Calculated properties

AsTe (space group Fm-3m) by r2SCAN+rVV10 → nearest neighbours (As–Te) 2.94 Å
Co$_2$PdTe$_3$ (space group P2$_1$/m, monoclinic) by r2SCAN+rVV10 → nearest neighbours (Co–Co) 2.50 Å, nearest neighbours (Co–Te) 2.51 Å, nearest neighbours (Co–Pd) 2.71 Å
Ni12AlAs3 (space group P4/mmm) by DFT (r2SCAN) → nearest neighbours (Ni–As) 2.46 Å, nearest neighbours (Ni–Ni) 2.49 Å, nearest neighbours (Ni–Al) 2.50 Å
Sc$_2$Pd$_9$Pt (space group P4/mmm, tetragonal) by DFT (r2SCAN) → nearest neighbours (Pd–Pd) 2.78 Å, nearest neighbours (Pd–Pt) 2.78 Å, nearest neighbours (Sc–Pd) 2.78 Å
SrNi2Sn2 (space group C2/m) by DFT (r2SCAN) → nearest neighbours (Ni–Sn) 2.51 Å, nearest neighbours (Sr–Ni) 3.23 Å
InTaSe$_2$ (space group P$\bar{6}$m2, hexagonal) by DFT (r2SCAN) → nearest neighbours (Ta–Se) 2.59 Å, nearest neighbours (In–In) 3.43 Å
Sr2FeIrO6 (space group P21/c) by r2SCAN+U → nearest neighbours (Ir–O) 1.96 Å, nearest neighbours (Fe–O) 2.00 Å, nearest neighbours (Sr–O) 2.56 Å
La$_3$Ag$_4$Sn$_2$ (space group C2/m, monoclinic) by DFT (r2SCAN) → nearest neighbours (Ag–Ag) 2.75 Å, nearest neighbours (Ag–Sn) 2.80 Å, nearest neighbours (La–Ag) 3.32 Å